Simulation summary

[HSE06 hybrid DFT] AlN, vacancy–Ca complex (Va_Al–Ca_Al) (remark: Ca_Al–v_Al(+2) can rearrange into a lower defect; the host may rearrange around Ca_Al–v_Al(+2); Ca_Al–v_Al can rearrange into a lower defect; v_Al can rearrange into a lower defect): pair binding energy (Fermi level at the valence band maximum, positive means attraction) = 2.07 eV